formula	symmetry	case	theory	result
VAu4	#87	-	r2SCAN	formation energy relative to the convex hull 17 meV per atom; energy of cohesion 3.76 eV/atom; density of states at the Fermi energy 0.41 per eV per atom; bare electronic specific heat coefficient γ 4.90 mJ/(mol K²); crystal density 16.35 g cm⁻³; formation enthalpy with spin-orbit coupling -0.105 eV/atom
La2NiPd3As4	#115	-	r2SCAN	formation energy relative to the convex hull 56 meV per atom; energy of cohesion 4.58 eV/atom; density of states at the Fermi energy 0.33 per eV per atom; bare electronic specific heat coefficient γ 7.9 mJ/(mol K²); crystal density 8.28 g cm⁻³
Mg3Zn2Ga2	Immm	-	r2SCAN	formation energy relative to the convex hull 43 meV per atom; energy of cohesion 2.09 eV/atom; density of states at the Fermi energy 0.27 per eV per atom; bare electronic specific heat coefficient γ 4.41 mJ/(mol K²); crystal density 4.52 g cm⁻³
CuFe2(AsO4)2(OH)2	#2	-	r2SCAN+U	heat capacity at constant volume (50 K) 41 J/(mol K); heat capacity at constant volume (100 K) 114 J/(mol K); heat capacity at constant volume (200 K) 223 J/(mol K); heat capacity at constant volume (298 K) 287 J/(mol K); heat capacity at constant volume (600 K) 366 J/(mol K); heat capacity at constant volume (1000 K) 393 J/(mol K)
CrMnAl	I4mm	(100) surface, 5.7 Å film	PBEsol+DMFT	Sommerfeld parameter γ 13.950 mJ/(mol K²)
ZrRuFeSn	F-43m	(110) surface, 11.1 Å film	PBEsol+DMFT	Sommerfeld parameter γ 21.776 mJ/(mol K²)
filled skutterudite CaFe4As12	-	-	r2SCAN	formation energy relative to the convex hull 3 meV per atom; energy of cohesion 3.50 eV/atom; density of states at the Fermi energy 0.34 per eV per atom; bare electronic specific heat coefficient γ 13.4 mJ/(mol K²); crystal density 6.72 g cm⁻³
ScNiAl2	#63	-	PBEsol	lowest zone-center optical phonon frequency (negative if imaginary) 162.0 cm^-1; direction-averaged CLTE at room temperature 10.28 ppm/°C; average Grüneisen parameter at room temperature 1.444; constant-pressure heat capacity at room temperature 91.60 J/(mol K); entropy at 298.15 K 100.64 J/(mol K)
TiTa2Se6	#12	-	r2SCAN+rVV10	formation energy relative to the convex hull 19 meV per atom; energy of cohesion 5.24 eV/atom; density of states at the Fermi energy 0.45 per eV per atom; bare electronic specific heat coefficient γ 9.45 mJ/(mol K²); crystal density 7.21 g cm⁻³; formation enthalpy with spin-orbit coupling -1.039 eV/atom
Cu5Sn4 with gold occupying 3 out of 15 copper sites and bismuth occupying 2 out of 12 tin sites	-	-	r2SCAN	ΔV/V on formation from the elements -5.71 %; heat of formation (ΔH_form) -0.0287 eV/atom; energy above competing phases 0.044 eV/atom
VAsP	#12	-	PBEsol	lowest zone-center optical phonon frequency (negative if imaginary) 148.2 cm^-1; direction-averaged CLTE at room temperature 7.793 ppm/°C; average Grüneisen parameter at room temperature 1.376; constant-pressure heat capacity at room temperature 66.06 J/(mol K); entropy at 298.15 K 68.04 J/(mol K)
LaCu4Zn	F-43m	-	r2SCAN	formation energy relative to the convex hull 47 meV per atom; energy of cohesion 3.65 eV/atom; density of states at the Fermi energy 0.53 per eV per atom; bare electronic specific heat coefficient γ 7.44 mJ/(mol K²); crystal density 8.11 g cm⁻³